First-principles data

| Formula | Symmetry | Case | Method | Remark | Result | measured |
|---|---|---|---|---|---|---|
| NdNiGa | Pnma | - | r2SCAN | - | permittivity at 633 nm (ε1) 5.0; permittivity at 633 nm (ε2) 21 | - |
| MgZrNi2Sb2 | I-42d | - | r2SCAN | - | rms displacement along one axis at 0 K (Mg) 0.057 Å; rms displacement along one axis at 0 K (Zr) 0.034 Å; rms displacement along one axis at 0 K (Ni) 0.041 Å; rms displacement along one axis at 0 K (Sb) 0.033 Å | - |
| ZnAgCd2 | Pm, monoclinic | - | r2SCAN | without LO-TO splitting | highest zone-center phonon 171 cm⁻¹ | - |
| TaRu2Ba3O9 | P63/mmc, hexagonal | - | r2SCAN | - | nearest neighbours (Ta–O) 1.99 Å; nearest neighbours (Ru–O) 2.00 Å; nearest neighbours (Ba–O) 2.81 Å | - |
| RbAgLaBr5 | C2/c | - | r2SCAN+rVV10 | - | formation energy -1.7 eV per atom | - |
| BaAuAs | P63/mmc | - | HSE06 | - | computed band gap 0.0 eV | - |
| B1 RbF | - | - | r2SCAN | - | highest polar longitudinal frequency 273 cm-1 | zone-centre LO phonon = 286 cm⁻¹ (NaCl structure, 80 K, inelastic neutron scattering) |
| MoFeMg2O6 | P1, triclinic | - | r2SCAN+U | - | hole mass (at 15° from [011]) 5.4 m_e; hole mass (at 15° from [110]) 11 m_e | - |
| UCoS3 | Pnma, orthorhombic | - | r2SCAN | - | states at Fermi level with spin-orbit coupling 0.33 per eV per atom | - |
| Mg2Sb3As | C2 | - | HSE06 | - | computed band gap 1.3 eV | - |
| Mo2WTa | - | (010)-oriented film, slab thickness of about 9 Å, indexed in the ordered cell, Mo atoms nearest the surface replaced with Ru | HSE06 | - | density of states within about 0.2 eV of the Fermi level 0.711 states/eV per atom | - |
| Al3IrNb2(10-10) slab | P63/mmc, hexagonal | 8.9 Å thin film | HSE06 | - | density of states within about 0.2 eV of the Fermi level 0.358 states/eV per atom | - |
| HgSnPb3Te5 | R3m, rhombohedral | - | PET-OMat-S (machine-learned potential) | - | formation energy -0.3 eV per atom | - |
| GaBe2CuS4 | I-42m, tetragonal | - | r2SCAN | - | elastic constant (C11) 137 GPa; elastic constant (C12) 66.7 GPa; elastic constant (C13) 70.2 GPa; elastic constant (C33) 143 GPa; elastic constant (C44) 68.5 GPa; elastic constant (C66) 65.9 GPa | - |
| Hg3Ho | P63/mmc, hexagonal | - | r2SCAN | - | plasma frequency 5.29 eV; rms Fermi velocity 7.56 ×10⁵ m/s; resistivity times mean free path 13.9 ×10⁻¹⁶ Ω m²; lowest plasma frequency 5.05 eV; highest plasma frequency 5.41 eV; resistivity times mean free path along best axis 13.4 ×10⁻¹⁶ Ω m² | - |
| BaSr2In | I4/mmm | - | HISS | - | computed band gap 0.0 eV | - |